Formula & Symmetry & Functional & Remark & Result \\
\hline
Fe$_2$PtNi$_3$ & P4/mmm & GGA-PBEsol & - & unit cell volume (Z = 1) 69.58 Å³ \\
CsDySb$_2$Te$_5$ & Pnma & r2SCAN+rVV10 & - & unit cell volume 1342 Å³; number of formula units Z 4; volume per atom 37.27 Å³ \\
Li$_4$Ti$_2$V$_3$O$_{10}$ & P$\bar{1}$ & r2SCAN+U & - & unit cell volume 360.2 Å³; number of atoms in the cell 38; volume per atom 9.480 Å³ \\
CuHgBe$_2$GaTe$_5$ & C2 & r2SCAN+rVV10 & - & cell volume (Z = 4) 1058 Å³ \\
C$_8$H$_{18}$Cl$_3$FeN$_2$O$_6$ & C2 & r2SCAN+U+rVV10 & - & cell volume 718.2 Å³; number of atoms in the cell 76 \\
AuZn$_2$SbO$_4$ & P2/m & GGA-PBEsol & - & unit cell volume (Z = 1) 110.1 Å³ \\
TaNb$_2$V$_2$ & Cm & PET-MAD-S 1.6 (machine-learned potential) & - & volume of the conventional unit cell (Z = 2) 164.4 Å³ \\
Na$_4$GaCl$_5$ & C2/m & DFT-LDA & - & cell volume V (20 atoms) 432.0 Å³ \\
Ca$_3$NiVO$_6$ & R$\bar{3}$c & r²SCAN & - & unit-cell volume (hexagonal axes) 770.0 Å³; number of formula units Z 6 \\
InGa$_3$N$_3$Sb & Pmm2 & GGA-PBE & - & unit-cell volume (8 atoms) 128.7 Å³ \\
SnCdO2 & P4mm & PET-OMAD-S+D3(BJ) (machine-learned potential) & - & unit cell volume 61.41 Å³; number of atoms in the cell 4; volume per atom 15.35 Å³ \\
TaNbW$_4$ & C2/m & r²SCAN & - & unit cell volume 197.9 Å³; number of formula units Z 2 \\
AgSn$_3$SbTe$_5$ & Cm & r2SCAN+rVV10 & - & unit cell volume 604.0 Å³; number of formula units Z 2 \\
V$_3$Cu & Pm$\bar{3}$n & DFT-LDA & doubtful & cell volume V 97.82 Å³; number of formula units Z 2; volume per atom 12.23 Å³ \\
SnF4 & I-43m & DFT-LDA & - & cell volume V 121.6 Å³; number of atoms in the cell 10; volume per atom 12.16 Å³ \\
TiTaAl$_2$ & I4/mmm & GGA-PBE & - & unit-cell volume (8 atoms) 131.5 Å³ \\